Compound & Symmetry & System & Method & Remark & Frequency of the lowest Γ-point optical mode (negative values denote imaginary frequencies) [cm^-1] \\
\hline
C11b Cr2Al & I4/mmm, No. 139 & +2% uniaxial strain along [100] & HSE06 & - & 241.4 \\
Sc2NiAl4Ge2 & I4/mmm, No. 139 & - & PBEsol & - & 86.70 \\
VCo2Zn & P4/mmm, No. 123 & +4.5% shear strain between [110] and [001] & HSE06 & - & 172.8 \\
hexagonal close-packed Ru & - & +1.5% uniaxial strain along [11-20] & HSE06 & - & 211.5 \\
SrMgZnAl & F-43m, No. 216 & at 1.5 GPa & LDA+U & - & 112.9 \\
ZnNi2Ga & P4/mmm, No. 123 & - & SevenNet-l3i5 (machine-learned potential) & doubtful: it relaxed to a cell whose proportions differ from the given one's by over 8% & 111.2 \\
SrRhSn & P4/nmm, No. 129 & +2% uniaxial strain along [110] & MACE-MPA-0 (machine-learned potential) & - & 64.61 \\
VTa2Nb2 & C2/m, No. 12 & - & PBEsol & - & 85.64 \\